P63/mmc MoSe2(0001) on Cmc21 SrBi2Ta2O9(110) by r²SCAN+rVV10 => W_sep 0.33 J m⁻², shortest interatomic distance across the interface 2.86 Å, interface dipole potential -0.13 eV
In4Au2Sr (Cmmm, no. 65) by r2SCAN meta-GGA => Au 5d electron count per atom (filled states) 9.7, occupied Au 5d band center relative to the Fermi level -4.77 eV, In 5s electron count per atom (filled states) 1.3, occupied In 5s band center relative to the Fermi level -5.13 eV, In 5p electron count per atom (filled states) 2.0, occupied In 5p band center relative to the Fermi level -3.59 eV